DFT results

Crystal & Space group & System & Method & Remark & Result \\
\hline
ordered Si$_{0.25}$Sn$_{0.75}$O$_2$ & C2/m & - & HSEsol & - & computed smallest direct gap 3.094 eV \\
GeSi$_7$ & P$\bar{4}$3m & - & DFT-HSE06 & - & electronic permittivity 11.5; refractive index 3.39; birefringence 0.000; reflectance below the gap 0.296; electronic polarisability 30.4 Å³ per formula unit \\
CaFe2O4-type BaLa$_2$O$_4$ & - & Zr substituting for La, 4c site at fractional coordinates (0.07, 0.25, 0.89), growth optimized for forming this defect & r2SCAN with HSE06 band edges & further charges may be stable & formation energy with Fermi level in mid gap -0.82 eV \\
Rb2UI2Br4 & C2/m & - & r2SCAN+U & - & effective density of valence states at 300 K 3.4e+20 per cm³; distance to the next valence band of its spin 0.00 eV; distance to the valence top of the other spin 0.55 eV \\
Cu$_2$Sb$_2$S$_5$ & - & Ti substituting for Sb in a sheet, on 1 of 8 sublattice sites & DFT-r2SCAN & doubtful: the cells may differ in a second way, such as a distortion that only some of them made, so their differences needn't come from the stated change & lattice constant a 3.750 Å; lattice constant b 6.200 Å; height between the outermost atoms 6.223 Å; change in area per atom -0.844 % \\
(1 1 0) AgPF$_6$ surface & Fm$\bar{3}$m & terminated by 2 F, with AgPF$_2$ beneath & DFT-r2SCAN & - & computed gap at face 3.75 eV \\
TiMoC$_2$ & I4$_1$/amd & - & DFT-r2SCAN & - & density 6.86 g/cm³; energy above competing phases 125 meV/atom; cohesive energy 6.89 eV/atom; states at Fermi level 0.46 per eV per atom \\
C$_{10}$H$_6$Cl$_6$CoN$_2$ & P$\bar{4}$b2 & - & r2SCAN+rVV10 & - & elastic constant (C11) 27.2 GPa; elastic constant (C12) 13.1 GPa; elastic constant (C13) 9.3 GPa; elastic constant (C33) 38.3 GPa; elastic constant (C44) 4.8 GPa; elastic constant (C66) 16.2 GPa \\
TiGeO$_4$ & I$\bar{4}$m2 & biaxially strained by -3.6% in the (110) plane, cell otherwise fixed & HISS & - & lowest optical phonon at the zone centre (negative if imaginary) 206.9 cm⁻¹ \\
Y$_2$Cr$_2$O$_7$ & I4$_1$/a & - & DFT-HSE06 & - & computed band gap 1.99 eV \\
Ge$_7$F$_{16}$ & Cc & - & r2SCAN+rVV10 & - & elastic constant (C44) 16.1 GPa; elastic constant (C55) 17.1 GPa; elastic constant (C66) 9.9 GPa; elastic constant (C15) -2.6 GPa; elastic constant (C25) -0.5 GPa; elastic constant (C35) 2.0 GPa \\
LuMnCoSi2 & P4/nmm & double counting: fixed, bands: pbesol, kelvin: 600 & PBEsol+DMFT at 600 K with a fixed double counting & - & magnetic ions' share of the states at the poorer edge of the gap by DMFT, taken as 0 if there is no gap or a wide band sets it 0.00 % \\
Ba2 Cu2 Se5 U1 & No. 12 & - & r2SCAN+rVV10 shifted to the HSE06 gap & - & refractive index at 589 nm (nearly perpendicular to the bc plane) 2.84; refractive index at 589 nm (along b) 3.11; refractive index at 589 nm (at 4° from c) 3.23 \\
Cr$_2$VSe$_4$ & C2/m & - & DFT-r2SCAN & without LO-TO splitting & highest zone-center phonon 285 cm⁻¹ \\
Pd$_3$Fe$_2$Co & Cm & - & DFT-PBEsol & - & volume 13.0 Å³ per atom \\
BaMgAl & C2/m & - & DFT-r2SCAN & - & field gradient Vzz (Ba) 4.81 ×10²¹ V/m²; field gradient's asymmetry (Ba) 0.86; quadrupole coupling size (Ba) 27.4 MHz; highest NQR line (Ba) 15.3 MHz; field gradient Vzz (Mg) 0.71 ×10²¹ V/m²; field gradient's asymmetry (Mg) 0.98 \\
La$_2$Y$_3$Se$_4$ & Immm & - & r2SCAN+rVV10 & - & nearest neighbours (Y–Se) 2.83 Å; nearest neighbours (La–Se) 2.98 Å \\
Ba$_2$AlNbO$_6$ & R$\bar{3}$m & - & DFT-r2SCAN & - & formation energy -3.20 eV per atom \\
RhPt6Cu5 & Immm & - & DFT-r2SCAN & - & resistivity times mean free path along worst axis 15.1 ×10⁻¹⁶ Ω m² \\
Y$_6$RuRh$_5$ & Cmmm & - & DFT-r2SCAN & - & unscreened plasma energy of free electrons 4.41 eV; least unscreened plasma energy over polarisations 4.31 eV; lowest plasmon 10.55 eV; plasmonic quality −ε1/ε2 at 633 nm 0.45; sunlight absorbed by an opaque piece 40 %; daylight through a 10 nm film 44 % \\
(0 0 1) SbTeSe$_4$ surface & P2/m & - & r2SCAN+D4 & - & surface energy 0.15 J/m² \\
Ba$_2$Nb$_2$O$_7$ & Cmc2$_1$ & - & r2SCAN with HSE06 band edges & - & p type limit above valence band 1.76 eV \\
ScRu2Al2 & P4/mbm & 99Ru Mössbauer spectrum & DFT-r2SCAN & - & isomer shift against Ru metal (Ru) -0.31 mm/s; quadrupole coupling (Ru) 0.68 mm/s; field gradient Vzz (Ru) 8.74 ×10²¹ V/m²; field gradient's asymmetry (Ru) 0.91 \\
Bi$_7$Ta$_3$O$_{18}$ & P1 & Cl substituting for O, Wyckoff position 1a at (0.12, 0.51, 0.43), chemical potentials most favourable to the defect & r2SCAN with HSE06 band edges & - & formation energy with Fermi level at valence band top (charge +1) -0.01 eV; formation energy with Fermi level at valence band top (charge 0) 3.01 eV; formation energy with Fermi level at valence band top (charge -1) 6.15 eV \\